Computed values

Formula	Symmetry	Functional	Calculated least direct gap with spin-orbit coupling [eV]
I3 Rb1 Tl2	I4/mmm	r2SCAN+rVV10	2.40
Ca1 Sb2 Sr1 Zn1	Cmc2_1	r2SCAN+rVV10	0.54
Ba1 Hf1 O8 V2	P-3m1	r2SCAN	3.50
Ca2 Mg1 O6 Po1	P2_1/c	r2SCAN	2.51
Ac1 Cs3 La2 Se6	C2/m	r2SCAN+rVV10	2.59
Li7TaO6	R3	r2SCAN	5.15
Cs2 Hf2 Mg1 Te6	C2/m	r2SCAN+rVV10	0.94
RbSnAs	P63mc	r2SCAN+rVV10	0.59
Bi1 K1 Na2	Fm-3m	r2SCAN+rVV10	0.11